First-principles data

Calculations on monoclinic Rb$_3$TlO$_3$ (space group C2/m) with DFT-r2SCAN yield an electrons per atom (filled shells, Rb 4p) of 5.9, a band centre from the valence band top (filled shells, Rb 4p) of -10.07 eV, an electrons per atom (filled shells, Tl 6s) of 1.0, a band centre from the valence band top (filled shells, Tl 6s) of -4.54 eV, an electrons per atom (filled shells, Tl 6p) of 0.9 and a band centre from the valence band top (filled shells, Tl 6p) of -1.96 eV.
Calculations on hexagonal Pd$_6$AlSb$_2$ (space group P$\bar{6}$2m) with DFT-r2SCAN yield an electrons per atom (filled shells, Pd 4d) of 9.4, a band centre from the Fermi level (filled shells, Pd 4d) of -3.35 eV, an electrons per atom (filled shells, Al 3p) of 2.1, a band centre from the Fermi level (filled shells, Al 3p) of -3.98 eV, an electrons per atom (filled shells, Sb 5s) of 1.6 and a band centre from the Fermi level (filled shells, Sb 5s) of -10.28 eV.